LiAgF5 (I-4) was studied in r²SCAN, where its E_form equals -1.63 eV per atom.
Within r²SCAN+U, Na2AgNiO4 (P2/m, #10) is found to have an E_form of -1.04 eV per atom.
ZrTiMn4 (F-43m, #216) was studied in WC (remark: doubtful: it includes the strain energy of another functional's geometry), where its E_form equals -0.26 eV per atom.
Within PET-OMat-S (machine-learned potential), UPtPb (P-62m, #189) is found to have an E_form of -0.24 eV per atom.
Within r²SCAN, CaLa2PtAl3Ge2 (Amm2, #38) is found to have an E_form of -0.87 eV per atom.
HfPdFeGa (F-43m, #216) was studied in r²SCAN (remark: not the ground state), where its E_form equals -0.40 eV per atom.
SrCaI2Br2 (C2/m, #12) was studied in r²SCAN+rVV10, where its E_form equals -2.10 eV per atom.
CrRh6Ir (P4/mmm, #123) was studied in r²SCAN, where its E_form equals -0.07 eV per atom.
In the lab, Th3Si2 (P4/mbm) shows a formation enthalpy of -279.6 kJ/mol (298 K). Th3Si2 (P4/mbm) (on the r2SCAN structure) was studied in RPA, where its E_form equals -0.73 eV per atom.
Within HSE06, NaAgHgSiSeTe3 (P1, #1) is found to have an E_form of -0.39 eV per atom.
La2AgCu (P4/mmm) was studied in r²SCAN, where its E_form equals -0.19 eV per atom.
Co5Ge (Cmmm, #65) was studied in r²SCAN, where its E_form equals 0.03 eV per atom.
HgMg3S4 (P-4m2, #115) was studied in LDA, where its E_form equals -1.21 eV per atom.
Experiment gives LaPO4 (P21/c) a formation enthalpy of -1912.5 kJ/mol, or -3.3036 eV/atom (monoclinic, 298 K). Within LAK, monazite lanthanum orthophosphate is found to have an E_form of -3.33 eV per atom.
MnFe3(PO4)4 (Pc, #7) was studied in r²SCAN+U, where its E_form equals -2.23 eV per atom.
Within vdW-DF3-opt2, HgCdTe2 (R3m) is found to have an E_form of -0.22 eV per atom.